Calculated properties

## Ca2Sc3Ge4 (space group Pnma)
r²SCAN results
mean energy of a set of vacancies: 1.50 eV